Computed values

Task: estimate the HSE06 hybrid DFT result for CsRb2V3F12 (P-1).
Answer: magnitude of the largest V magnetic moment within atomic spheres 1.52 μ_B

Q: What does r2SCAN meta-GGA give for intermetallic MgCuAu2 (P4/mmm)?
A: The mean atoms-in-molecules (AIM) basin volume for Mg is 5.3 Å³, the mean atoms-in-molecules (AIM) basin volume for Cu is 12.9 Å³ and the mean atoms-in-molecules (AIM) basin volume for Au is 22.4 Å³.

Task: estimate the r²SCAN with HSE06 band edges result for N_O in orthorhombic-I ZrO2 (Pbca) (site 8c at 0.0 0.02 0.74, in the growth that favours it most) (remark: further charges may be stable).
Answer: formation energy E_f of the defect with charge +3 for a Fermi level at the top of the valence band -2.49 eV, formation energy E_f of the defect with charge +2 for a Fermi level at the top of the valence band -0.95 eV, formation energy E_f of the defect with charge +1 for a Fermi level at the top of the valence band 0.77 eV, formation energy E_f of the defect with charge 0 for a Fermi level at the top of the valence band 2.38 eV and formation energy E_f of the defect with charge -1 for a Fermi level at the top of the valence band 4.07 eV

Task: estimate the r²SCAN+rVV10 result for AsP2 (C2/m).
Answer: ħω_p (intraband, unscreened) 3.42 eV, lowest of the three principal unscreened plasma energies 0.47 eV, lowest bulk plasmon energy 18.17 eV, percentage of solar radiation absorbed by an opaque slab 61 %, fraction of daylight transmitted by a 10-nm-thick film 53 % and width of the photon-energy range with hyperbolic dispersion 1.14 eV

Q: What does r²SCAN+rVV10 give for the Nb5Te4(110)/NaHoS2(10-14) interface (remark: this method failed a lab check: work of separation)?
A: The work of separation is 0.37 J m-2.

Task: estimate the HSE06 with spin–orbit coupling result for AgBiIn4S8 (R3m).
Answer: Seebeck coefficient S (undoped, DOS scattering, 600 K) -512 uV/K and Seebeck coefficient S (undoped, DOS scattering, 900 K) -338 uV/K

Q: What does r²SCAN+U give for NiPtB2O6 (R-3) (at 600 K)?
A: The 50% quantile of the κ_L-weighted phonon frequency distribution is 96 cm-1 and the 90% quantile of the κ_L-weighted phonon frequency distribution is 184 cm-1.

Task: estimate the r2SCAN meta-GGA result for Y4RhAg (F-43m) (remark: metallic, and in good metals electrons carry most of the heat).
Answer: K/G 2.50, longitudinal elastic wave velocity (v_l) 3.93 km/s, v_t 2.01 km/s, average sound speed v_avg 2.25 km/s, Debye temperature θ_D 227 K and minimal lattice thermal conductivity (k_min) 0.51 W/m·K

Q: What does r2SCAN meta-GGA give for intermetallic Pd3Zn3Al (R-3m)?
A: The shortest Pd–Al bond length is 2.59 Å and the shortest Pd–Zn bond length is 2.59 Å.

Task: estimate the r2SCAN meta-GGA result for intermetallic Pd8In2Bi (P4/mmm).
Answer: small-sphere absorption in water over the 400–700 nm range 18 μm²/μm³ and small-sphere absorption in water over the 700–1350 nm range 3.3 μm²/μm³

Q: What does r2SCAN meta-GGA give for eta-carbide Ni6W6C?
A: The modulus of rigidity (G) is 150 GPa, the Young's modulus E is 387 GPa, the Poisson's ratio is 0.29, the D_calc is 15.3 g cm⁻³, the inverse volume compressibility is 314 GPa and the universal anisotropy index (5G_V/G_R + K_V/K_R − 6) is 0.03.

Task: estimate the DFT (PBEsol) result for Cs2FeF6 (cesium iron fluoride) (P-3m1) (spins alternating (10-10) planes).
Answer: mean atomic volume 18 A^3/atom

Task: estimate the DFT (PBEsol) result for Ru_Al (4-fold site) in brownmillerite-type Al2Ca2O5 (1 in 8).
Answer: net spin magnetic moment per cell 3 μ_B and largest atomic spin magnetic moment 1.593 μ_B

Task: estimate the HISS result for Zr2Nb2C3 (zirconium niobium carbide) (C2/m).
Answer: mean atomic volume 14 A^3/atom

Task: estimate the r2SCAN meta-GGA result for intermetallic CaCoIn4 (Pmma) (remark: the magnetic order is undecided).
Answer: net spin moment 0.0 μB/atom

Q: What does r2SCAN meta-GGA give for Ti5Sn3B (titanium tin boride) (P6_3/mcm)?
A: The N(E_F) including spin-orbit coupling is 0.73 per eV per atom.

Task: estimate the DD-RSH-CAM result for Zr_In in InAs (indium arsenide) (remark: further charges may be stable).
Answer: charge-state transition level (+1/0) referenced to the VBM 0.47 eV and charge-state transition level (+1/0) under the CBM 0.00 eV

Task: estimate the r2SCAN meta-GGA result for Y4SnC2Bi (P-6m2).
Answer: ħω_p (intraband, unscreened) 4.18 eV, lowest of the three principal unscreened plasma energies 0.71 eV, lowest bulk plasmon energy 13.73 eV, plasmonic FOM (−Re ε/Im ε) at 633 nm 0.07 and percentage of solar radiation absorbed by an opaque slab 48 %

Q: What does r2SCAN meta-GGA give for intermetallic V7Ga3 (C2/m)?
A: The slope of ln(magnetic moment) vs. ln(volume) is 2.16 and the inverse volume compressibility is 140 GPa.

Task: estimate the r2SCAN meta-GGA result for NiAs-type ScTe (P6_3/mmc) (wavelength: 633, thickness: 10).
Answer: smallest principal value of ħω_p 2.66 eV, median-to-maximum ratio of the plasma frequencies along the three principal axes 0.68, energy width ΔE of the transparent range above the lowest plasmon resonance 0.00 eV, 633 nm reflectivity 25 %, plasmonic FOM (−Re ε/Im ε) at 633 nm 0.00 and color coordinate L* 53

Q: What does r2SCAN meta-GGA give for intermetallic ScZrAu (Cmcm)?
A: The absolute value of eQV_zz/h at the zirconium nucleus is 42.1 MHz and the maximum zirconium nuclear quadrupole resonance (NQR) frequency is 12.6 MHz.

Task: estimate the DFT (PBEsol) result for SmTeF (P4/nmm).
Answer: net spin moment 1.8 μB/atom

Q: What does r²SCAN+D3(BJ) give for a freestanding sheet of Hf2ZrSnS8 (hafnium zirconium tin sulfide) (C2/m) (2 layers)?
A: The cleavage energy is 0.3 J m-2.

Task: estimate the r2SCAN meta-GGA result for AgAuGa2S4 (silver gold gallium sulfide) (P222_1) (2 + 2 superlattice) (remark: doubtful).
Answer: hole conductivity effective mass (directional harmonic mean) 1.308 m_e

Task: estimate the r2SCAN meta-GGA result for intermetallic LaRhAu (Pmma).
Answer: density of electronic states at ε_F 0.58 per eV per atom

Task: estimate the r²SCAN+U result for MnBa3Sb2O9 (C2/c) (at 300 K).
Answer: cubic anharmonic force as a percentage of the harmonic force at classical thermal displacements 17, percentage contribution of four-phonon processes to the scattering of heat-carrying phonons 20 and coherence contribution to lattice thermal conductivity in percent 26

Q: What does r2SCAN meta-GGA give for CaIr5P2 (calcium iridium phosphide) (Immm)?
A: The ħω_p (intraband, unscreened) is 3.87 eV, the lowest of the three principal unscreened plasma energies is 3.22 eV, the lowest bulk plasmon energy is 20.81 eV, the percentage of solar radiation absorbed by an opaque slab is 44 %, the fraction of daylight transmitted by a 10-nm-thick film is 18 % and the width of the photon-energy range with hyperbolic dispersion is 0.00 eV.

Q: What does r²SCAN with spin–orbit coupling give for conduction electrons in C12H6Li2O4 (P2_1/c)?
A: The maximum PF/τ at room temperature is 12 ×10¹⁰ W/(m K² s), the maximum PF/τ at 600 K is 16 ×10¹⁰ W/(m K² s) and the maximum PF/τ at 900 K is 16 ×10¹⁰ W/(m K² s).

Task: estimate the r2SCAN meta-GGA result for CaPtSb (calcium platinum antimonide) (Pnma).
Answer: square root of the per-axis mean-square displacement (MSD) of Ca at 298 K 0.094 Å, square root of the per-axis mean-square displacement (MSD) of Pt at 298 K 0.091 Å and square root of the per-axis mean-square displacement (MSD) of Sb at 298 K 0.081 Å

Q: What does r2SCAN meta-GGA give for CaGaSn2 (P4/mmm)?
A: The Ca-3d N(E_F) per eV per Ca atom is 0.28, the Ga-4s N(E_F) per eV per Ga atom is 0.11, the Ga-4p N(E_F) per eV per Ga atom is 0.28, the Sn-5s N(E_F) per eV per Sn atom is 0.071 and the Sn-5p N(E_F) per eV per Sn atom is 0.38.

Q: What does r2SCAN meta-GGA give for intermetallic BaPtAg2In4 (R-3m)?
A: The electric field gradient V_zz at Ba is -1.36 ×10²¹ V/m², the asymmetry parameter of the electric field gradient at Ba is 0.00, the absolute value of eQV_zz/h at the barium nucleus is 7.74 MHz, the maximum barium nuclear quadrupole resonance (NQR) frequency is 3.87 MHz and the asymmetry parameter of the electric field gradient at Ag is 0.00.

Task: estimate the r2SCAN meta-GGA result for Ce4B2N5 (C2/m).
Answer: net spin moment 0.0 μB/atom